DFT results

With r2SCAN shifted to the HSE06 gap, we obtain for tetragonal barium gallium oxide Ba$_{3}$Ga$_{2}$O$_{6}$ (I4/mmm) a long-wavelength index of refraction of 1.99, a high-frequency relative permittivity of 3.95, a RI at 589 nm of 2.05, a zero-frequency electronic birefringence Δn(0) of 0.058, an optical birefringence at 589 nm of 0.083 and a threshold energy for direct absorption of 1 per micrometer of 2.94 eV.
Calculations on a (010)-oriented surface of orthorhombic intermetallic Ti$_{2}$VAl$_{3}$ (Cmmm) (TiAl termination above VAl) with r2SCAN meta-GGA yield an E$_{vac}$ − E$_{F}$ of 4.15 eV.